Calculated properties

Calculations on SrLaCuCoO5 (space group P4mm) with r2SCAN linear response, Monte Carlo yield a Néel temperature from linear-response theory of 480 K.